Simulation summary

Rb2CN2 (C2/m) by r²SCAN → net moment 0.00 μB/formula unit
HgZn3 (R-3m) by r²SCAN → magnetic moment 0.00 μB per formula unit
CeYAc2O6 (P21/c) by r2SCAN+U → net magnetic moment per formula unit 1.0 μB
Ba2SrRuO6 (Fm-3m) by MS-PBEl → magnetic moment per formula unit 2.0 μB
KLiCdSe2 (P3m1) by r2SCAN+rVV10 → total magnetic moment 0.00 μB/formula unit
Y6Hf12Ga4N9 (C2/m) by r²SCAN → magnetic moment 0.00 μB/formula unit
B2F4 (P21/c) by r2SCAN+rVV10 → magnetic moment per formula unit 0.00 μB
TlCu2Se2 (I4/mmm) by r²SCAN → magnetic moment 0.00 μB per formula unit